Computed values

Compound & Space group & Method & Result \\
\hline
Hg2Cd3SeS4 & I-4m2 & r²SCAN+rVV10 & E_above_hull 20 meV per atom; cohesive energy 2.60 eV/atom; D$_{calc}$ 6.06 g/cc; E$_{form}$ (SOC) -0.555 eV/atom \\
Rb$_{3}$NaMn$_{2}$Cl$_{8}$ & P-3m1 & r²SCAN+U+rVV10 & E_above_hull 64 meV per atom; D$_{calc}$ 2.69 g/cc \\